First-principles data

At the revPBE+D3 level, strontium hexaferrite (Fe12SrO19) (remark: D3 may have made this false) shows a magnetic moment per formula unit of 19.97 μB.
At the PBEsol+SOC level, ZnCoPtZr (I-4m2) (remark: another spin order may be lower) shows a magnetic moment per formula unit of 0.98 μB.
At the DFT-r2SCAN level, Nb4TiSi3 (I4/mcm) shows a magnetic moment per formula unit of 0.00 μB.
At the r2SCAN+rVV10 level, NbCrO4 (Cmmm) shows a magnetic moment per formula unit of 0.00 μB.